Simulation summary

Ti2NbMo2Sb4 [C2/m, no. 12] | r²SCAN | unit cell volume 369.4 Å³ | number of formula units Z 2
LuGa3O6 [C2/c, no. 15] | r2SCAN+rVV10 | cell volume 451.6 Å³ | number of formula units Z 4
HfPdGe [P-6m2, no. 187] | SCAN+rVV10 | unit cell volume (Z = 1) 48.84 Å³
L12 UAl3 | optB88-vdW | cell volume 78.84 Å³ | number of atoms in the cell 4
Mg2ZrGeN4 [Pmn21, no. 31] | DFT-LDA | cell volume V 201.6 Å³ | number of atoms in the cell 16
BaPdTe2 [I-4m2] | SevenNet-l3i5 (machine-learned potential) | unit cell volume 253.0 Å³ | number of atoms in the cell 8
CsInSb [C2/m] | r2SCAN+rVV10 | volume of the unit cell 448.8 Å³ | number of formula units Z 4
Ag2ZnSiS2Se2 [Fmm2, no. 42] | PET-OMat-S (machine-learned potential) | volume of the conventional unit cell (32 atoms) 737.6 Å³ | volume per atom 23.05 Å³
La12Bi3AsO28 [C2/m] | r2SCANh | cell volume 1364 Å³ | number of atoms in the cell 88 | volume per atom 15.50 Å³
Pb2Ti2O5S [Amm2, no. 38] | GGA-PBE | conventional cell volume (20 atoms) 319.9 Å³
dyscrasite (Ag3Sb) [Pmm2, no. 25] | PET-OMAD-S (machine-learned potential) | unit-cell volume (Z = 1) 75.44 Å³
Mg4Ag2Au3 [C2/m] | r²SCAN | unit cell volume 316.4 Å³ | number of atoms in the cell 18
Cs2RbCdF6 [Fm-3m, no. 225] | r²SCAN | cell volume V (Z = 4) 851.2 Å³
Zn2HfO4 [Cmmm, no. 65] | r²SCAN | volume of the unit cell (14 atoms) 166.0 Å³ | volume per atom 11.86 Å³
Cu2GeSTe2 [Cm, no. 8] | PET-OMAD-S (machine-learned potential) | unit cell volume (Z = 2) 280.2 Å³
LiCu4Zn4 [I4/mmm] | HSE | unit cell volume (Z = 2) 236.4 Å³